r²SCAN+SOC predicts that tetragonal LaCuGa₂Al₄ (No. 123) has a cell volume (Z = 1) of 148.0 Å³.

PET-MAD-S 1.6 (machine-learned potential) predicts that rhombohedral Hf₃ZrN₄ (No. 166) has a unit cell volume (hexagonal axes) of 282.4 Å³ and a number of formula units Z of 3.

PBEsol gives tetragonal Pd₈SiS (No. 81) a conventional cell volume (10 atoms) of 144.4 Å³.

CHGNet 0.3.0 (machine-learned potential) gives CuAl2-type CrSb₂ (No. 140) a unit cell volume (Z = 4) of 239.6 Å³ and a volume per atom of 19.97 Å³.